First-principles data

r2SCAN predicts that Al2ScLa2 [P4/mbm] has a Vzz(La) of 9.35 ×10²¹ V/m², an EFG asymmetry parameter η at the La site of 0.41, a modulus of the lanthanum nuclear quadrupole coupling e²Qq/h of 46.6 MHz, a maximum lanthanum nuclear quadrupole resonance (NQR) frequency of 9.81 MHz, a Vzz(Sc) of 4.06 ×10²¹ V/m² and an EFG asymmetry parameter η at the Sc site of 0.00.
r²SCAN+D3(BJ) predicts that InGaAlTe3 [Cm] (+2.4% biaxial strain in the (001) plane) has an electron effective mass m* of 0.26 m_0.
HSE06 predicts that stannite HgCu2GeTe4 has a computed E_gap of 0.37 eV.
r²SCAN+SOC predicts that α-MoB (under 4 GPa pressure) has a DOS within ~0.2 eV of EF of 0.307 states/eV per atom.